Computed values

Calculations on Y3Co3Sn (space group Cmcm) with PBEsol+DMFT yield an electronic specific heat coefficient of 29.827 mJ/(mol K²).
With PBEsol+DMFT, we obtain for PV (space group No. 109) an electronic specific heat coefficient of 0.604 mJ/(mol K²).
Calculations on InNi4SbSn2 (space group No. 25) with PBEsol+DMFT yield an electronic specific heat coefficient of 11.760 mJ/(mol K²).
Calculations on NiPt2Rh3 (space group No. 156) with PBEsol+DMFT (remark: not the ground state) yield an electronic specific heat coefficient of 42.780 mJ/(mol K²).
With PBEsol+DMFT, we obtain for Au2NbTa (space group No. 35) an electronic specific heat coefficient of 7.252 mJ/(mol K²).
With PBEsol+DMFT, we obtain for B4Mn3 (space group No. 71) ((100) in-plane biaxial strain of -0.8%) an electronic specific heat coefficient of 67.529 mJ/(mol K²).
Calculations on AuInPd (space group No. 216) with PBEsol+DMFT yield an electronic specific heat coefficient of 2.742 mJ/(mol K²).
With PBEsol+DMFT, we obtain for BaFe2Si2 (space group No. 139) an electronic specific heat coefficient of 11.065 mJ/(mol K²).
Calculations on Ir7Ni (space group No. 225) with PBEsol+DMFT yield an electronic specific heat coefficient of 38.320 mJ/(mol K²).
Calculations on Bi2NbSi2Zr (space group No. 99) (-2.4% [001] uniaxial strain) with PBEsol+DMFT yield an electronic specific heat coefficient of 4.620 mJ/(mol K²).
With PBEsol+DMFT, we obtain for AuInNi2 (space group No. 123) an electronic specific heat coefficient of 3.476 mJ/(mol K²).
With PBEsol+DMFT, we obtain for Co3In3Pd2 (space group No. 189) an electronic specific heat coefficient of 239.76 mJ/(mol K²).